First-principles data

| Formula | Symmetry | Method | Result | measured |
|---|---|---|---|---|
| rokühnite (FeCl2·2H2O) | - | r2SCAN+U+rVV10 | energy above hull 0.0 meV/atom; density 2.48 g/cm³ | density = 2.39 g/cm³ (monoclinic, 298 K) |
| InCrCl6 | C2, No. 5 | r2SCAN+U+rVV10 | energy above hull 7 meV/atom; density 3.24 g/cm³ | - |
| C5H8ClNO3 | P2_12_12_1, No. 19 | r2SCAN+rVV10 | energy above hull 190 meV/atom; cohesive energy 4.51 eV/atom; density 1.56 g/cm³ | - |
| BiAsS3 | Pnma, No. 62 | r2SCAN+rVV10 | energy above hull 49 meV/atom; cohesive energy 3.23 eV/atom; density 5.38 g/cm³; formation energy with spin-orbit coupling -0.202 eV/atom | - |
| La3CuSnSe7 | P6_3, No. 173 | r2SCAN+rVV10 | energy above hull 0.0 meV/atom; cohesive energy 4.92 eV/atom; density 6.09 g/cm³; formation energy with spin-orbit coupling -1.653 eV/atom | density = 6.1208 g/cm³ (hexagonal, calculated from X-ray cell) |
| CaBi2S4 | R-3m, No. 166 | r2SCAN+rVV10 | energy above hull 38 meV/atom; cohesive energy 3.80 eV/atom; density 5.48 g/cm³; formation energy with spin-orbit coupling -0.903 eV/atom | - |
| CsSn3Br7 | C2/m, No. 12 | r2SCAN+rVV10 | energy above hull 58 meV/atom; cohesive energy 2.99 eV/atom; density 4.81 g/cm³; formation energy with spin-orbit coupling -1.017 eV/atom | - |
| CsTl2TiI6 | P1, No. 1 | r2SCAN+U+rVV10 | energy above hull 85 meV/atom; density 5.12 g/cm³; formation energy with spin-orbit coupling -0.915 eV/atom | - |
| C16H13NO3 | P2_1, No. 4 | r2SCAN+rVV10 | energy above hull 186 meV/atom; cohesive energy 5.25 eV/atom; density 1.50 g/cm³ | - |
| FeCr2TiO6 | P1, No. 1 | r2SCAN+U | energy above hull 48 meV/atom; density 4.98 g/cm³ | - |
| Sr2InZrS5 | Cmc21 | DFT-r2SCAN | energy above hull 94 meV/atom; cohesive energy 4.71 eV/atom; density 4.23 g/cm³ | - |
| K2BO2(OH) | Pnma, No. 62 | DFT-r2SCAN | energy above hull 0.0 meV/atom; cohesive energy 4.72 eV/atom; density 2.31 g/cm³ | - |
| HfAsH | P-6m2 | DFT-r2SCAN | energy above hull 0.0 meV/atom; cohesive energy 4.83 eV/atom; density 10.45 g/cm³; formation energy with spin-orbit coupling -0.975 eV/atom | - |
| RbSnAs | P3m1, No. 156 | r2SCAN+rVV10 | energy above hull 12 meV/atom; cohesive energy 2.93 eV/atom; density 4.66 g/cm³; formation energy with spin-orbit coupling -0.477 eV/atom | - |
| Ag2SnTeS2 | Imm2, No. 44 | r2SCAN+rVV10 | energy above hull 67 meV/atom; cohesive energy 3.31 eV/atom; density 5.44 g/cm³; formation energy with spin-orbit coupling -0.230 eV/atom | - |
| Ac2PbAt2 | R-3m, No. 166 | r2SCAN+rVV10 | energy above hull 0.0 meV/atom; density 7.83 g/cm³; formation energy with spin-orbit coupling -1.161 eV/atom | - |
| Sc2WO6 | P4_2/mnm, No. 136 | DFT-r2SCAN | energy above hull 9 meV/atom; cohesive energy 6.87 eV/atom; density 5.82 g/cm³; formation energy with spin-orbit coupling -3.193 eV/atom | - |
| CsCu3TiS4 | P21/m | DFT-r2SCAN | energy above hull 9 meV/atom; cohesive energy 4.20 eV/atom; density 4.09 g/cm³ | - |
| KLiNpCl6 | P-31c, No. 163 | r2SCAN+rVV10 | energy above hull 4 meV/atom; cohesive energy 3.94 eV/atom; density 3.18 g/cm³; formation energy with spin-orbit coupling -2.230 eV/atom | - |
| Na3Li3ZnF8 | R-3m, No. 166 | DFT-r2SCAN | energy above hull 46 meV/atom; cohesive energy 4.03 eV/atom; density 3.14 g/cm³ | - |
| MnCr2VO6 | P1, No. 1 | r2SCAN+U | energy above hull 55 meV/atom; density 5.04 g/cm³ | - |
| RbV(SO4)2 | P-3 | r2SCAN+U | energy above hull 0.0 meV/atom; density 3.20 g/cm³ | - |
| Ga2TeSeS | Cc, No. 9 | r2SCAN+rVV10 | energy above hull 62 meV/atom; cohesive energy 3.45 eV/atom; density 4.97 g/cm³; formation energy with spin-orbit coupling -0.580 eV/atom | - |
| C8H24AlGe2P | P-1, No. 2 | r2SCAN+rVV10 | energy above hull 81 meV/atom; cohesive energy 3.87 eV/atom; density 1.50 g/cm³ | - |
| CsBi4F13 | I-4, No. 82 | DFT-r2SCAN | energy above hull 12 meV/atom; cohesive energy 3.85 eV/atom; density 7.13 g/cm³; formation energy with spin-orbit coupling -2.537 eV/atom | - |
| Cs2TlSbO4 | I-4 | r2SCAN+rVV10 | energy above hull 81 meV/atom; cohesive energy 3.76 eV/atom; density 5.74 g/cm³; formation energy with spin-orbit coupling -1.473 eV/atom | - |
| HfP2S6 | R3, No. 146 | r2SCAN+rVV10 | energy above hull 0.0 meV/atom; cohesive energy 4.37 eV/atom; density 3.43 g/cm³; formation energy with spin-orbit coupling -0.784 eV/atom | - |
| ZnAmCl4 | I4_1/a, No. 88 | r2SCAN+rVV10 | energy above hull 22 meV/atom; cohesive energy 3.60 eV/atom; density 5.11 g/cm³; formation energy with spin-orbit coupling -1.966 eV/atom | - |
| TlIr(SO4)2 | P-3, No. 147 | DFT-r2SCAN | energy above hull 0.0 meV/atom; cohesive energy 4.37 eV/atom; density 5.85 g/cm³; formation energy with spin-orbit coupling -1.210 eV/atom | - |
| BaIr2Si9 | C2/c, No. 15 | DFT-r2SCAN | energy above hull 0.0 meV/atom; cohesive energy 5.28 eV/atom; density 6.17 g/cm³; formation energy with spin-orbit coupling -0.420 eV/atom | - |
| TlY2CuTe4 | Cmcm, No. 63 | r2SCAN+rVV10 | energy above hull 11 meV/atom; cohesive energy 4.30 eV/atom; density 6.51 g/cm³; formation energy with spin-orbit coupling -1.124 eV/atom | - |
| Y5Co19 | R-3m | DFT-r2SCAN | energy above hull 33 meV/atom; cohesive energy 4.68 eV/atom; density 7.60 g/cm³ | - |